Simulation summary

Task: estimate the r²SCAN result for barium orthoarsenate in R3̄m.
Answer: magnetic moment 0.00 μB/atom